First-principles data

- orthorhombic SrLaRh [Cmcm]: PBEsol density of states within about 0.4 eV of the Fermi level 0.736 states/eV per atom
- triclinic CuB2S4O16 [P-1], at 300 K: r2SCAN median speed (heat carriers along the best direction) 1.8 km/s
- tetragonal Ca3Ga2Sn2SiO12 [I4_1/acd], at 600 K: r2SCAN cubic forces at classical thermal displacements percent of harmonic 20, four phonon percent of heat carrying phonons scattering 9, tunnelling percent of conductivity 28
- tetragonal PdTiO4 [I4_1md], palladium interstitial: HSE06 transition level above valence band (+4/+3) 1.34 eV, transition level below conduction band (+4/+3) 0.82 eV
- C24H16Au2N8Pt [P-1]: r2SCAN+rVV10 shifted to the HSE06 gap refractive index at long wavelengths 2.00, electronic permittivity 3.99, refractive index at 589 nm 2.10, birefringence at long wavelengths 0.497, birefringence at 589 nm 0.561, onset of direct absorption at 1 per μm 2.70 eV
- orthorhombic TiFe2Pd6 [Fmmm]: r2SCAN site moments (Ti) -0.28 μB, site moments (Fe) 3.44 μB
- monoclinic Sr4Pd2Ag [Cm]: r2SCAN states at the Fermi level 0.38 per eV per atom
- tetragonal Cr2SbO6 [P4_2/mnm]: r2SCAN density 5.77 g/cm³, energy above competing phases 3 meV/atom, cohesive energy 4.98 eV/atom, states at Fermi level 0.26 per eV per atom